Computed values

| compound | space group | functional | remark | ratio of the best direction's lattice thermal conductivity to the worst's at 300 K by the Boltzmann equation in r2SCAN+U | lattice thermal conductivity in its worst direction at 300 K by the Boltzmann equation in r2SCAN+U [W/(m K)] | mean lattice thermal conductivity at 300 K by the Boltzmann equation in r2SCAN+U [W/(m K)] |
|---|---|---|---|---|---|---|
| Cu4O3 | I41/amd | Boltzmann equation in r2SCAN+U | without scattering by spins | 1.36 | 12.51 | 15.49 |